First-principles data

Compound & Symmetry & System & Method & Remark & Result & measured \\
\hline
scheelite-type LiGdF4 & - & - & r2SCAN0 & - & theoretical smallest direct gap 11.37 eV & - \\
ScPuO4 & R-3m & - & r2SCAN+U & - & energy above the convex hull 57 meV atom⁻¹; mass density 8.39 g cm⁻³ & - \\
ZnAlRhO4 & P4_122, #91 & temperature: 300 & Boltzmann equation in PET-MAD, on a structure that the potential relaxed and DFT didn't & - & relative coherence contribution to the lattice thermal conductivity at 300 K (BTE, machine-learned potential) 1.40 %; fractional four-phonon scattering rate Γ4/Γ_tot of heat-carrying phonons at 300 K from the Boltzmann transport equation (BTE) using an ML interatomic potential 3.9 %; phonon MFP at 50% of cumulative κL at 300 K from the Boltzmann transport equation with an MLIP 188.5 nm; aa component of the lattice thermal conductivity tensor at 300 K (phonon Boltzmann equation, ML interatomic potential) 29.82 W m-1 K-1; b-axis lattice thermal conductivity at 300 K (machine-learned interatomic potential, phonon BTE) 29.82 W m-1 K-1; c-axis lattice thermal conductivity at 300 K from the Boltzmann transport equation with a machine-learned potential 30.34 W m-1 K-1 & - \\
In4CuO7 & C2/m, #12 & - & hybrid DFT (HSE06) & - & volume 14 A^3/atom & - \\
Ni2MnGa & Fm-3m, #225 & - & DFT (PBEsol) & - & near-Fermi-level density of states (DOS, window half-width ≈ 0.2 eV) 0.675 states/eV per atom; average Fermi velocity 4.183 10⁵ m/s; DOS spin polarization near EF -31.51 %; largest single-site spin moment (m_max) 3.205 μ_B & ordered moment = 3.84 μB (L2_1 austenite, for Mn, neutron diffraction) \\
FeIn4Si5 & P3m1, #156 & - & DFT (r2SCAN) & the magnetic order is undecided & largest atomic magnetic moment 0.74 μ_B; magnetization 0.00 T; spin polarization ratio at the Fermi energy (absolute value) 1 % & - \\
Pt7SnP2 & I4/mmm, #139 & - & DFT (r2SCAN) & - & ρ × λ (worst axis) 28.9 ×10⁻¹⁶ Ω m² & - \\
Rb2NaAu2 & C2/c & (11-1) surface & DFT (r2SCAN) & - & E_ads of OOH (r2SCAN) 1.97 eV & - \\
Sb2Si3S6 & P-1 & - & r2SCAN+rVV10 & - & shear modulus 9 GPa; E 24 GPa & - \\
Sc2Zr2Mn3Ni3Ru2 & P-6m2, #187 & - & DFT (r2SCAN) & - & net spin moment 0.0 μB/atom & - \\
Ca2Ag2IrO6 & C2/m, #12 & - & DFT (r2SCAN) & - & average Bader charge of Ag 0.58 e; average Bader charge of Ca 1.59 e; average Bader charge of Ir 2.23 e; average Bader charge of O -1.10 e & - \\
Na2ScBr5 & Cmcm, #63 & - & r2SCAN+rVV10 & - & electron effective mass m* 3.40 mₑ & - \\